Calculated properties

- YIrSn in Pnma: PBEsol cell volume 248.4 Å³, number of atoms in the cell 12, volume per atom 20.70 Å³
- CdPb3F8 in Pm-3m: PBE cell volume (Z = 1) 201.4 Å³, volume per atom 16.78 Å³
- cubic perovskite NbO<sub>3</sub>Sr in Pm-3m: rSCAN unit-cell volume (Z = 1) 65.61 Å³
- Cs<sub>3</sub>NpSe<sub>6</sub>Tl<sub>2</sub> in C2/m: r2SCAN+rVV10 unit cell volume (24 atoms) 789.4 Å³
- Br<sub>4</sub>CsF<sub>2</sub>KV in I-4m2: PBEsol volume of the conventional unit cell 533.5 Å³, number of formula units Z 2
- AgAlSiTe2Se2 in C2: PET-OMAD-S (machine-learned potential) unit-cell volume (14 atoms) 374.5 Å³, volume per atom 26.75 Å³
- B2 IrZr: PBE0 unit cell volume 35.58 Å³, number of atoms in the cell 2
- Li<sub>3</sub>NbS<sub>2</sub>Se<sub>2</sub> in Cmm2: HSE06 unit cell volume 472.1 Å³, number of atoms in the cell 16
- body-centered cubic Ag: SCAN unit cell volume 34.26 Å³, number of atoms in the cell 2, volume per atom 17.13 Å³
- FeIr<sub>3</sub>Ni<sub>2</sub> in C2/m: r2SCAN unit-cell volume 154.6 Å³, number of formula units Z 2
- Ta2BSe2 in R-3m: r2SCAN+D4 volume of the unit cell (hexagonal axes) 263.1 Å³, number of formula units Z 3, volume per atom 17.54 Å³
- Ag<sub>2</sub>As<sub>6</sub>GeSn<sub>3</sub> in P1: HISS cell volume V (12 atoms) 314.9 Å³
- BiMn<sub>2</sub>NTh in Cmcm: r2SCAN+rVV10 volume of the unit cell (20 atoms) 408.4 Å³, volume per atom 20.42 Å³
- GeSc2Se2Te2 in R3m: PW91 unit cell volume (hexagonal axes, 21 atoms) 626.7 Å³
- Ag<sub>3</sub>Li<sub>2</sub>NaSb<sub>2</sub> in P3m1: PBEsol unit cell volume (8 atoms) 162.2 Å³, volume per atom 20.28 Å³
- Ca3Ag4Si3 in Cmc21: r2SCAN volume of the unit cell (Z = 4) 868.0 Å³, volume per atom 21.70 Å³
- gamma-Ge3N4 in Fd-3m: PBE volume of the conventional unit cell (56 atoms) 584.8 Å³
- Gd3Ag2ZnGa8 in Immm: PBE+U cell volume (Z = 2) 544.0 Å³, volume per atom 19.43 Å³
- KNa<sub>2</sub>O<sub>2</sub>Pt in Pnnm: r2SCAN conventional cell volume (Z = 2) 214.6 Å³, volume per atom 17.88 Å³
- ScAuSnS4 in Imma: HISS cell volume V 606.4 Å³, number of formula units Z 4
- MgSc<sub>5</sub>SnZr in Amm2: PET-OMat-S (machine-learned potential) volume of the unit cell (Z = 2) 370.8 Å³, volume per atom 23.18 Å³
- SnZrS2Se2 in C2/m: r2SCAN+D3(BJ) unit cell volume (12 atoms) 297.0 Å³, volume per atom 24.75 Å³
- GeMgSb<sub>2</sub> in P-4m2: r2SCAN+rVV10 unit cell volume 124.2 Å³, number of atoms in the cell 4
- AuCuSb in P2<sub>1</sub>3: BEEF-vdW unit cell volume (Z = 4) 247.5 Å³
- AuCu<sub>3</sub>Hf<sub>2</sub> in P4mm: r2SCAN cell volume 94.80 Å³, number of formula units Z 1
- AuCs<sub>3</sub>O in P6<sub>3</sub>/mmc: PBEsol volume of the conventional unit cell (10 atoms) 358.5 Å³, volume per atom 35.85 Å³
- FeLiO<sub>2</sub> in Pna2<sub>1</sub>: r2SCAN+U unit cell volume (16 atoms) 176.6 Å³, volume per atom 11.04 Å³
- orthorhombic tridymite (SiO2) in C2221: rigid-ion Morse (force field) volume of the unit cell (Z = 8) 364.2 Å³
- GeLa<sub>2</sub>Ni<sub>2</sub>P in Amm2: PBEsol conventional cell volume 234.2 Å³, number of atoms in the cell 12
- MoReS<sub>4</sub> in R3m: rev-vdW-DF2 cell volume (hexagonal axes, 18 atoms) 318.2 Å³
- LaPb<sub>2</sub>Ru<sub>2</sub>Si<sub>2</sub>Y in P-1: HSEsol unit cell volume (Z = 2) 335.0 Å³
- Cd2Hg2S2SeTe in Amm2: r2SCAN unit-cell volume 463.1 Å³, number of formula units Z 2